Formula	Symmetry	Theory	Result
monoclinic GeSi3	Cm	GFN1-xTB (tight binding)	unit cell volume (24 atoms) 581.4 Å³
La2YScO6	R3	WC	unit cell volume (hexagonal axes) 447.7 Å³; number of atoms in the cell 30
tetragonal ZnHg2CdTe4	P-4m2	DFT-PBEsol	volume of the unit cell 262.1 Å³; number of formula units Z 1; volume per atom 32.76 Å³
monoclinic C6H8N2S4	P2_1/c	r2SCAN+rVV10	cell volume 458.0 Å³; number of formula units Z 2